{"compound": "Ba2Bi3Pd2", "space_group": "Cmcm, orthorhombic", "method": "r2SCAN+rVV10", "reflectance dip wavelength [nm]": 440, "reflectivity at the bottom of the spectral dip [%]": 40}
{"compound": "InPtTm", "space_group": "P-62m, hexagonal", "method": "r2SCAN", "reflectance dip wavelength [nm]": 690, "reflectivity at the bottom of the spectral dip [%]": 44}